First-principles data

compound	space group	theory	free-carrier plasma energy [eV]
cubic O1 Sc6 Sn2	Fm-3m	r²SCAN, from the optical spectrum	2.58